formula  space group  functional  remark  result
hexagonal Be3CaO4  P-62c  r2SCAN  -  crystal density 2.79 g/cm³; energy relative to competing phases 77 meV/atom; cohesive energy per atom 6.05 eV per atom
amorphous Si32.3Al4.8O44.6N18.2  -  a learned potential  -  density (d) 2.580 g/cm³; atomic density 77.403 atoms/nm³; average cation coordination number 4.005
rhombohedral AlNi4Si3  R3  r2SCAN  -  crystal density 6.40 g/cm³; energy relative to competing phases 39 meV/atom; cohesive energy per atom 5.01 eV per atom; Fermi-level density of states 0.24 per eV per atom
TiCuGe  Pnma  r2SCAN  -  crystal density 7.09 g/cm³; energy relative to competing phases 22 meV/atom; cohesive energy per atom 4.61 eV per atom; Fermi-level density of states 0.59 per eV per atom
cubic CdLu3O  Pm-3m  r2SCAN  -  crystal density 10.92 g/cm³; energy relative to competing phases 49 meV/atom; cohesive energy per atom 4.75 eV per atom; Fermi-level density of states 0.37 per eV per atom
zirconium-platinum-tungsten-copper glass (64 at.% Zr, 23 at.% Pt, 8 at.% W and 5 at.% Cu)  -  r2SCAN  a learned potential made the glass  mass per unit volume 9.909 g/cm³; average coordination number Z 12.28; average nearest-neighbor bond length 3.071 Å; E_form -0.425 eV per atom
Hf2V3Mo  R-3m  r2SCAN  -  crystal density 10.1 g/cm³
cubic CuCoSb  F-43m  r2SCAN  -  crystal density 8.116 g/cm³; average nearest-neighbor distance ⟨dNN⟩ 2.532 Å; a 5.847 Å; mean distance between the antimony site and the 8 closest atoms 2.532 Å
Ti4ZnGa11  P4mm  r2SCAN  -  crystal density 6.94 g/cm³; energy relative to competing phases 16 meV/atom; cohesive energy per atom 3.60 eV per atom; Fermi-level density of states 0.27 per eV per atom
orthorhombic WTiInN2  Cmcm  r2SCAN  -  crystal density 9.02 g/cm³; cohesive energy per atom 5.84 eV per atom; Fermi-level density of states 0.36 per eV per atom
orthorhombic SrSbO2Cl  Cmcm  rev-vdW-DF2  -  crystal density 4.90 g/cm³; energy relative to competing phases -59 meV/atom
cubic In3GeO6  Ia-3  r2SCAN+rVV10  -  crystal density 6.86 g/cm³; energy relative to competing phases 148 meV/atom; cohesive energy per atom 4.63 eV per atom; Fermi-level density of states 0.09 per eV per atom
hexagonal CuSrP  P6_3/mmc  r2SCAN  -  crystal density 4.88 g/cm³; energy relative to competing phases -127 meV/atom; cohesive energy per atom 3.99 eV per atom; Fermi-level density of states 0.05 per eV per atom
orthorhombic V2Fe2MnCoO10  Pmc2_1  r2SCAN+U  -  crystal density 3.91 g/cm³
rhombohedral PtPd3Tl2Se6  R-3m  r2SCAN  -  crystal density 7.97 g/cm³; energy relative to competing phases -13 meV/atom; cohesive energy per atom 3.59 eV per atom
monoclinic Ge5Te6  Pm  HSE06+D3  -  crystal density 5.89 g/cm³; energy relative to competing phases 45 meV/atom